{"formula": "TlS", "sg": "R-3m", "xc": "r2SCAN+rVV10", "elastic constant C11 [GPa]": 73.0, "elastic constant C12 [GPa]": 48.2, "elastic constant C13 [GPa]": 38.0, "elastic constant C33 [GPa]": 59.6, "elastic constant C44 [GPa]": 15.5, "elastic constant C14 [GPa]": -1.6}
{"formula": "Ba₂CaAu₃Sn₄", "sg": "P-4m2", "xc": "r2SCAN", "imaginary part of the interband dielectric function at 0.5 eV": 76, "imaginary part of the interband dielectric function at 0.75 eV": 32, "imaginary part of the interband dielectric function at 1 eV": 20, "imaginary part of the interband dielectric function at 1.25 eV": 16, "imaginary part of the interband dielectric function at 1.5 eV": 19, "imaginary part of the interband dielectric function at 2 eV": 16}
{"formula": "Cs₃KCr₂Br₉", "sg": "P-3m1", "xc": "r2SCAN+U+rVV10", "ab-plane hole mass [m0]": 1.2, "mh* along c [m0]": 1.6}
{"formula": "In(SeO₃)(OH)", "sg": "P-1", "case": "point defect V_O, Wyckoff 2i, x = 0.14, y = 0.16, z = 0.71, growth conditions giving the defect its lowest formation energy", "xc": "r2SCAN with HSE06 band edges", "remark": "further charges may be stable", "formation energy (EF = Eg/2) [eV]": 1.48}
{"formula": "Cs₃PCl₆", "sg": "P2₁/c", "xc": "r2SCAN+rVV10", "energy above the convex hull [meV atom⁻¹]": 88, "cohesive energy [eV/atom]": 3.05, "ρ [g/cc]": 3.13}
{"formula": "LiZnGaAs2", "sg": "Fdd2", "xc": "r2SCAN", "bulk modulus B0 [GPa]": 64}
{"formula": "C₂HgN₂Se₂", "sg": "C2/m", "case": "under 0.5 GPa pressure", "xc": "SevenNet-0+D3(BJ) (machine-learned potential)", "remark": "doubtful: it relaxed to a cell whose proportions differ from the given one's by over 8%", "volume per atom [Å^3/atom]": 20.3}
{"formula": "YZnSn", "sg": "P6₃/mmc", "xc": "r2SCAN + spin-orbit coupling", "remark": "The undoped crystal's own electrons and holes change the coefficient by 10 μV/K or more up to 10²¹ per cm³ at 300 K, up to 10²¹ at 600 K and up to 10²¹ at 900 K, and the second set's often at heavier doping and lower temperature too. Those values, of which some even have their sign reversed, hang on the overlap, and on giving electrons and holes the same relaxation time. r2SCAN can close a real gap. HSE06 gives these bands no gap", "thermopower S (undoped, a direction, 600 K) [μV/K]": -16, "thermopower S (undoped, a direction, 900 K) [μV/K]": -19, "Seebeck coefficient Sc of the undoped material at 900 K [μV/K]": -63}
{"formula": "W₂C₃", "sg": "P6₃/mmc", "case": "using the W₂N₃ cell parameters", "xc": "HSE06+D3(BJ)", "frequency of the lowest Γ-point optical mode (negative values denote imaginary frequencies) [1/cm]": -40.80}
{"formula": "EuZnB₅O₁₀", "sg": "P2₁/c", "xc": "r2SCAN", "⟨V_Bader⟩(Eu) [Å3]": 14.5, "⟨V_Bader⟩(Zn) [Å3]": 9.4, "⟨V_Bader⟩(B) [Å3]": 1.3, "⟨V_Bader⟩(O) [Å3]": 12.4}
{"formula": "Ca₂Ni₃O₈", "sg": "C2/m", "xc": "r2SCAN+U", "ρ [g/cc]": 4.44, "energy above the lowest-energy combination of other phases [meV atom⁻¹]": 29}
{"formula": "Ti₅Mg₃", "sg": "Cmmm", "xc": "PBEsol", "formation energy per atom [eV/atom]": 0.20}
{"formula": "CsRbHfCl6", "sg": "P-31c", "xc": "r2SCAN+rVV10", "volume per atom [Å^3/atom]": 35.3}
{"formula": "VFeIr6", "sg": "P4/mmm", "xc": "r2SCAN", "DOS at the Fermi level [per eV per atom]": 0.86}
{"formula": "Sr2Pd4ZnAs3", "sg": "P-4m2", "xc": "r2SCAN", "bulk modulus B0 [GPa]": 94}
{"formula": "TlP₅", "sg": "Pmc2₁", "xc": "r2SCAN + spin-orbit coupling", "remark": "The undoped crystal's own electrons and holes change the coefficient by 10 μV/K or more up to 10¹⁸ per cm³ at 900 K, and the second set's often at heavier doping and lower temperature too. Those values hang on the gap, and on giving electrons and holes the same relaxation time. r2SCAN usually makes a gap too narrow. HSE06 gives these bands a gap of 1.67 eV", "intrinsic σ/τ at 900 K [×10¹⁸ per Ω m s]": 0.0027}
{"formula": "ordered Mg₀.₅Cd₀.₂₅Zn₀.₂₅Se", "sg": "I-42m", "xc": "r2SCAN", "formation energy per atom [eV/atom]": -1.13}
{"formula": "La2RhZn6", "sg": "P-3m1", "xc": "r2SCAN", "mean atoms-in-molecules (AIM) charge on La [e]": 1.38, "mean atoms-in-molecules (AIM) charge on Rh [e]": -1.07, "mean atoms-in-molecules (AIM) charge on Zn [e]": -0.28}
{"formula": "CaNiSn₃", "sg": "Cmmm", "xc": "r2SCAN", "ħω_p [eV]": 4.07, "vF,rms [×10⁵ m/s]": 6.86, "ρ·λ [×10⁻¹⁶ Ω m²]": 22.0, "ωp,min [eV]": 2.25, "maximum plasma frequency [eV]": 5.03, "figure of merit ρλ along the optimal transport axis [×10⁻¹⁶ Ω m²]": 15.4}
{"formula": "La₆ScIn", "sg": "P4/mmm", "xc": "r2SCAN", "indium electric field gradient (Vzz) [×10²¹ V/m²]": 3.28, "EFG asymmetry parameter η at the In site": 0.00, "In NQCC (absolute value) [MHz]": 61.2, "highest-frequency In NQR line [MHz]": 10.2}
{"formula": "VAl", "sg": "P2₁/m", "case": "using the NbAl cell parameters", "xc": "LDA", "electronic DOS in a window of about ±0.2 eV centered on the Fermi energy [states/eV per atom]": 0.787, "average electron speed at the Fermi level [10⁵ m/s]": 2.424}
{"formula": "amorphous In50Mg30W20 oxide", "xc": "r2SCAN+rVV10", "remark": "a learned potential made the glass", "minimum thermal conductivity at 300 K (Cahill-Pohl model) [W/(m·K)]": 0.85, "glass-limit thermal conductivity from Cahill's formula for T ≫ ΘD [W/(m·K)]": 0.93, "longitudinal speed of sound [km/s]": 4.60, "transverse sound velocity [km/s]": 2.36}
{"formula": "Hf₆Ru₅Rh", "sg": "Immm", "xc": "r2SCAN", "ħω_p [eV]": 3.96, "vF,rms [×10⁵ m/s]": 5.44, "ρ·λ [×10⁻¹⁶ Ω m²]": 18.5, "ωp,min [eV]": 3.79, "maximum plasma frequency [eV]": 4.18, "figure of merit ρλ along the optimal transport axis [×10⁻¹⁶ Ω m²]": 16.3}
{"formula": "CaZrSi2O7", "sg": "C2", "xc": "WC", "remark": "doubtful: it includes the strain energy of another functional's geometry", "formation energy per atom [eV/atom]": -3.13}
{"formula": "HfH2Po", "sg": "R3m", "xc": "r2SCAN", "electron density-of-states effective mass [m0]": 1.2, "CB effective density of states at 300 K [cm^-3]": 3.2e+19, "E_CB2 − E_CB1 [eV]": 0.94, "valence-band hole effective mass [m0]": 0.26, "valence-band density-of-states effective mass [m0]": 1.4, "effective density of states in the valence band at 300 K [cm^-3]": 4.2e+19}
{"formula": "ordered Cs₀.₅Rb₀.₅TlHgS₂", "sg": "P2", "case": "biaxially strained by +0.5% in the (001) plane", "xc": "PBEsol", "average ε∞": 5.308, "directionally averaged long-wavelength refractive index": 2.304}
{"formula": "RbCu₂F₄", "sg": "C2/c", "xc": "r2SCAN+U", "energy above the convex hull [meV atom⁻¹]": 110, "ρ [g/cc]": 4.55}
{"formula": "a-ZrO₂ with a largely disordered Mg overlayer, interfacial oxygen 2 nm⁻²", "xc": "r2SCAN with HSE06 band edges", "remark": "a learned potential made the glass; doubtful", "EF − Ev at the interface [eV]": 4.42}
{"formula": "SrCu₂Ga", "sg": "C2/m", "xc": "PET-OMAD-S (machine-learned potential)", "frequency of the lowest Γ-point optical mode (negative values denote imaginary frequencies) [1/cm]": 59.29}
{"formula": "Rb₂CuAuC₄", "sg": "Pmmm", "xc": "AM05", "volume per atom [Å^3/atom]": 26.7}
{"formula": "EuCo₄P₃", "sg": "P4/mmm", "xc": "optPBE-vdW", "electronic DOS in a window of about ±0.2 eV centered on the Fermi energy [states/eV per atom]": 0.632, "spin polarization P close to the Fermi level [%]": 23.14, "maximum site-projected spin moment [μ_B]": 6.494}
{"formula": "LaPt₆Ga₄", "sg": "P-6m2", "xc": "r2SCAN", "imaginary part of the interband dielectric function at 3 eV": 13, "imaginary part of the interband dielectric function at 5 eV": 8.3}